Simulation summary

| crystal | space group | functional | solar absorptivity of the opaque material [%] | daylight transmittance of a 10 nm film [%] | hyperbolic bandwidth [eV] | average interband dielectric loss factor ε″ over the 800–2500 nm band |
|---|---|---|---|---|---|---|
| TiIn3Sc3Se8 | R-3m | r²SCAN+rVV10 | 65 | 48 | 0.00 | 4.7 |
| Am2Ti2O5S2 | I4/mmm | DFT-r2SCAN | 78 | 74 | 0.00 | 5.0 |